Computed values

We ran rev-vdW-DF2 on ZrSnS3Se in Cm and found that its volume of the unit cell is 288.0 Å³ and its number of formula units Z is 2.

We ran DFT (PBEsol) on Sc3BiSeO5 in P21/m and found that its conventional cell volume is 287.9 Å³ and its number of formula units Z is 2.